Computed values

Bi2Ba2OSe4 (space group P4/mmm, no. 123) was studied in r2SCAN meta-GGA, where its magnetization M equals 0.00 μ_B/atom.
C15 TaCo2 (space group Fd-3m) was studied in HSE06 hybrid DFT, where its magnetization M equals 1.68 μ_B/atom.
Within DFT (PBEsol), the titanium telluride Ti7Te (space group Fm-3m, no. 225) is found to have a magnetization M of 0.00 μ_B/atom.
Within r²SCAN+rVV10, the bismuth manganese tin sulfide Bi2MnSnS6 (space group Pc, no. 7) is found to have a magnetization M of 0.00 μ_B/atom.
the strontium molybdenum telluride Sr3MoTe5 (space group P2_1/m, no. 11) was studied in r2SCAN meta-GGA, where its magnetization M equals 0.00 μ_B/atom.
Within r²SCAN+rVV10, Al2CS (space group R-3m, no. 166) is found to have a magnetization M of 0.00 μ_B/atom.
Within r²SCAN+rVV10, the zinc indium tin antimonide ZnIn2SnSb4 (space group I-42m, no. 121) is found to have a magnetization M of 0.00 μ_B/atom.
MnFe2Pt2Ni5 intermetallic (space group P4mm, no. 99) was studied in WC, where its magnetization M equals 1.17 μ_B/atom.
Th2Co3 intermetallic (space group Cmce, no. 64) was studied in r2SCAN meta-GGA, where its magnetization M equals 0.00 μ_B/atom.
the copper silicide Cu6Si (space group R-3m, no. 166) was studied in r2SCAN meta-GGA, where its magnetization M equals 0.00 μ_B/atom.
UCs2I4Br2 (space group I4/mmm, no. 139) was studied in r2SCAN meta-GGA, where its magnetization M equals 0.22 μ_B/atom.
Within r2SCAN meta-GGA, the sodium platinum sulfide NaPt4S8 (space group R-3m, no. 166) is found to have a magnetization M of 0.00 μ_B/atom.
Within r2SCAN meta-GGA, Cu3Li4Ge2C6 (space group P3, no. 143) is found to have a magnetization M of 0.00 μ_B/atom.
Within r²SCAN+rVV10, Cd2TcI8 (space group C2/m) is found to have a magnetization M of 0.00 μ_B/atom.
Within r2SCAN meta-GGA, Ni9Zn2Al7 intermetallic (space group P-31m, no. 162) is found to have a magnetization M of 0.00 μ_B/atom.
Within r²SCAN+U, the cesium lithium cerium fluoride Cs2LiCeF6 (space group Fm-3m, no. 225) is found to have a magnetization M of 0.10 μ_B/atom.
the gadolinium nickel silicide GdNiSi2 (space group Cmcm, no. 63) was studied in r2SCAN meta-GGA, where its magnetization M equals 0.00 μ_B/atom.
Within r2SCAN meta-GGA, La2YMn4Sn4 (space group Immm) (at 6 GPa) (remark: not the ground state) is found to have a magnetization M of 1.46 μ_B/atom.
the cesium titanium oxide Cs18Ti4O17 (space group P2_1/c, no. 14) was studied in r2SCAN meta-GGA, where its magnetization M equals 0.00 μ_B/atom.
PbSiC2 (space group Pna2_1, no. 33) was studied in r2SCAN meta-GGA, where its magnetization M equals 0.00 μ_B/atom.
Within HSE06 hybrid DFT, orthorhombic yttrium tungstate (space group Pbcn, no. 60) is found to have a magnetization M of 0.00 μ_B/atom.
Within r2SCAN meta-GGA, the hafnium carbide Hf4C3 (space group R-3m, no. 166) is found to have a magnetization M of 0.00 μ_B/atom.
C9H3Co2FO6 (space group C2/c, no. 15) was studied in r²SCAN+rVV10, where its magnetization M equals 0.00 μ_B/atom.
Ca3Ta3VN8 (space group R-3m) was studied in r2SCAN meta-GGA, where its magnetization M equals 0.09 μ_B/atom.
Within DFT-LDA, Ta4TiCN4 (space group P3m1) is found to have a magnetization M of 0.00 μ_B/atom.
Within r²SCAN+U+rVV10, the magnesium manganese chloride MgMnCl4 (space group R-3m, no. 166) is found to have a magnetization M of 0.83 μ_B/atom.
Within r2SCAN meta-GGA, the strontium manganese phosphide SrMn4P2 (space group Cmmm, no. 65) is found to have a magnetization M of 0.00 μ_B/atom.
Within r2SCAN meta-GGA, NiNa2IO6 (space group C2/m, no. 12) is found to have a magnetization M of 0.30 μ_B/atom.
the titanium manganese phosphide TiMn2P12 (space group C2/c, no. 15) was studied in r2SCAN meta-GGA, where its magnetization M equals 0.03 μ_B/atom.
TlCr3S5 (space group C2/m) was studied in r2SCAN meta-GGA, where its magnetization M equals 0.00 μ_B/atom.
Within r²SCAN+U+rVV10, Cd3MnCl8 (space group R-3m) is found to have a magnetization M of 0.00 μ_B/atom.
Within r2SCAN meta-GGA, Sc4TiAl intermetallic (space group Cmmm, no. 65) is found to have a magnetization M of 0.00 μ_B/atom.